r2SCAN gives Au2 Sc1 Zn2 (I4/mmm) an interband ε2 at 0.5 eV of 34, an interband ε2 at 0.75 eV of 22, an interband ε2 at 1 eV of 21, an interband ε2 at 1.25 eV of 23, an interband ε2 at 1.5 eV of 19 and an interband ε2 at 2 eV of 13.